Simulation summary

r²SCAN run on Cu3AsTe4 (I-42m) finished: volume of the conventional unit cell = 423.5 Å³, number of atoms in the cell = 16
r²SCAN run on La2Mg2GeO7 (P-421m) finished: volume of the conventional unit cell (24 atoms) = 344.4 Å³
PBE+D3(BJ) run on Al2SSe (P-6m2) finished: volume of the conventional unit cell = 183.8 Å³, number of atoms in the cell = 8
r²SCAN+rVV10 run on SiO2 (I4/mcm) finished: volume of the conventional unit cell (Z = 4) = 148.0 Å³
SevenNet-0 (machine-learned potential) run on Ni2Ga2Ge (P-3m1, no. 164) finished: volume of the conventional unit cell = 71.05 Å³, number of formula units Z = 1, volume per atom = 14.21 Å³
GGA-PBEsol run on Rb2PdOSe (Imm2, no. 44) finished: volume of the conventional unit cell = 233.6 Å³, number of atoms in the cell = 10
CHGNet 0.3.0 (machine-learned potential) run on sodium bismuth titanate (C2/m, no. 12) finished: volume of the conventional unit cell (20 atoms) = 318.6 Å³
r²SCAN run on gallium antimonide finished: volume of the conventional unit cell = 231.1 Å³, number of atoms in the cell = 8
r²SCAN run on HfNbCN (P21/m) finished: volume of the conventional unit cell (Z = 2) = 92.35 Å³
r²SCAN run on LaSmSiO5 (P-1, no. 2) finished: volume of the conventional unit cell (Z = 2) = 224.2 Å³, volume per atom = 14.01 Å³
r²SCAN run on NdCuOTe (P4/nmm, no. 129) finished: volume of the conventional unit cell = 158.6 Å³, number of formula units Z = 2, volume per atom = 19.83 Å³
r²SCAN run on Bi4Y3InO12 (P1, no. 1) finished: volume of the conventional unit cell = 302.2 Å³, number of atoms in the cell = 20
r²SCAN run on LiCuAuSi (F-43m, no. 216) finished: volume of the conventional unit cell (Z = 4) = 213.1 Å³, volume per atom = 13.32 Å³
r²SCAN run on CrRu (Pmma, no. 51) finished: volume of the conventional unit cell (Z = 2) = 52.88 Å³
HSE run on Na2SnO3 (C2/c) finished: volume of the conventional unit cell (Z = 8) = 578.9 Å³, volume per atom = 12.06 Å³
r²SCAN+rVV10 run on Mg2O(CN2) (C2/m, no. 12) finished: volume of the conventional unit cell (156 atoms) = 1582 Å³